Calculated properties

[r²SCAN] RbGe3TaO9 [P-6c2], neutral Rb vacancy, at the Rb-rich extreme: unrelaxed formation energy = 6.56 eV, change of net moment = 1 μB